formula, space group, case, theory, remark, result, observed
In0.0625Al0.125Ga0.8125N/In0.125Al0.5Ga0.375N on GaN(0001), -, -, HSE06+SOC, -, electron barrier from the first layer into the second 0.218 eV; computed first layer's gap 3.163 eV; computed second layer's gap 3.509 eV, -
cubic Cs₃SbS₃(210) surface, P2₁3, "Cs-terminated, with 2 S beneath", r2SCAN+rVV10, -, surface energy 0.37 J/m2, -
tetragonal CrPd₈, I4/mmm, -, r2SCAN, -, log moment slope with log volume 0.81; hydrostatic bulk modulus 178 GPa, -
rhombohedral Sc₄Cu₂AuAl, R3̄m, -, r2SCAN, -, elastic constant (C11) 158 GPa; elastic constant (C12) 71.5 GPa; elastic constant (C13) 60.6 GPa; elastic constant (C33) 160 GPa; elastic constant (C44) 39.9 GPa; elastic constant (C14) -17.4 GPa, -
orthorhombic In₂Al₂NP₃, Pmm2, -, r2SCAN, -, volume 19.9 Å³/atom, -
hexagonal MoTe₂(0001)/orthorhombic SnS(100) interface, -, -, r2SCAN+rVV10, -, work of separation 0.383 J/m²; shortest distance across 3.60 Å; interface dipole 0.0282 eV, -
trigonal Ca₃Cd₂Ga, P3̄m1, -, r2SCAN, -, colour CIELAB (L*) 78; colour CIELAB (a*) 5; colour CIELAB (b*) -4; colour CIELAB (C*) 6, -
tetragonal Ni₂RhGa₃, P4/mmm, -, r2SCAN, -, mean Bader charge (Ni) -0.34 e; mean Bader charge (Rh) -0.68 e; mean Bader charge (Ga) 0.45 e, -
orthorhombic Pt₆Cu₅B, Immm, -, r2SCAN, -, mean interband ε2 from 800 to 2500 nm 39, -
RbLiSm2S4, Cmcm, -, r2SCAN+rVV10, -, hole mass (along c) 0.73 m_e; hole mass (along a) 2.4 m_e; hole mass (along b) 4.8 m_e, -
YAuO2, P63/mmc, -, r2SCAN, -, mean Bader basin volume (Y) 12.7 Å³; mean Bader basin volume (Au) 25.8 Å³; mean Bader basin volume (O) 13.7 Å³, -
orthorhombic Cu₂PdGe, Fmmm, -, r2SCAN, -, plasma frequency 6.26 eV; rms Fermi velocity 7.83 ×10⁵ m/s; resistivity times mean free path 10.1 ×10⁻¹⁶ Ω m²; lowest plasma frequency 5.35 eV; highest plasma frequency 6.90 eV; resistivity times mean free path along best axis 8.75 ×10⁻¹⁶ Ω m², -
rhombohedral Na₂PbHf₃O₈, R3m, -, r2SCAN, -, hole mass (in the ab plane) 4.3 m_e; hole mass (along c) 0.58 m_e, -
PrGaO3, Pnma, -, r2SCANh, -, density 7.40 g/cm³; energy above competing phases -13 meV/atom, "density 7.399 g/cm³ (perovskite, from unit-cell volume)"
cubic TiFePtGa, F4̄3m, -, r2SCAN, -, states at Fermi level with spin-orbit coupling 0.34 per eV per atom, -
tetragonal Lu₂BiO₂, I4/mmm, -, r2SCAN, -, mean Bader charge (Lu) 2.04 e; mean Bader charge (Bi) -1.23 e; mean Bader charge (O) -1.43 e, -
ThAs2, Pnma, -, r2SCAN+SOC, "The undoped crystal's own electrons and holes change the coefficient by 10 μV/K or more up to 10²⁰ per cm³ at 300 K, up to 10²⁰ at 600 K and up to 10²⁰ at 900 K, and the second set's often at heavier doping and lower temperature too. Those values hang on the overlap, and on giving electrons and holes the same relaxation time. r2SCAN can close a real gap. HSE06 gives these bands no gap", undoped carriers of each sign (300 K) 7.3e+19 per cm³; undoped carriers of each sign (600 K) 1.1e+20 per cm³; undoped carriers of each sign (900 K) 1.7e+20 per cm³, -
GaCrTaO6, P42nm, -, r2SCAN+SOC, -, "orbital moments (spins along c, Cr) -0.030 μB; orbital moments (spins along c, Ta) -0.003 μB; orbital moments (spins along a, Cr) -0.035 μB; orbital moments (spins along a, Ta) -0.002 μB", -
monoclinic KCdMnCl₅, C2/c, -, r2SCAN+U+rVV10, -, largest spin moment within a sphere 4.33 μB, -
monoclinic FeAs₄(010) surface, C2/m, 11.2 Å thick, r2SCAN, -, surface energy 0.88 J/m2, -
monoclinic C₈H₁₂Ag₂N₄O₆S, C2/c, -, r2SCAN+rVV10, -, bulk modulus 30 GPa, -
perovskite GdGaO₃(110)/γ-Bi₂MoO₆(120) interface, -, -, r2SCAN+rVV10, -, work of separation 1.43 J/m²; shortest distance across 2.02 Å; interface dipole -0.11 eV, -
a-Al₀.₃₅Ti₀.₀₇Te₀.₅₈O₁.₈₂₅, -, -, r2SCAN+rVV10, a learned potential made the glass, Cahill-Pohl minimum thermal conductivity at 300 K 0.73 W/(m K); Cahill-Pohl minimum thermal conductivity at high temperature 0.78 W/(m K); longitudinal speed of sound 3.92 km/s; transverse speed of sound 2.21 km/s, -
cubic Tl₂AgInF₆, Fm3̄m, -, r2SCAN+SOC, -, valence spin splitting 0.00 meV; valence spin splitting coefficient α 0.00 eV Å; conduction spin splitting 0.00 meV; conduction spin splitting coefficient α 0.00 eV Å, -